Computed values

Within r²SCAN, Sr₃ZnRhO₆ (R3̄c, #167) is found to have a magnetization of 0.079 T and a spin polarization ratio at the Fermi level of -100 %.